We ran DFT (r2SCAN) on CdPbHg6Se8 in Pm and found that its volume of the conventional unit cell (Z = 1) is 491.6 Å³.
When La2Th3BSb3 in P63/mcm, no. 193 is calculated with DFT (r2SCAN), the cell volume is 511.2 Å³ and the number of atoms in the cell is 18.
We ran GFN1-xTB (tight binding) on In3GaN4 in Pm, no. 6 and found that its unit cell volume (16 atoms) is 257.0 Å³.
We ran DFT (r2SCAN) on BaCa2LaCu in P4/mmm, no. 123 and found that its volume of the conventional unit cell is 198.1 Å³, its number of atoms in the cell is 5 and its volume per atom is 39.61 Å³.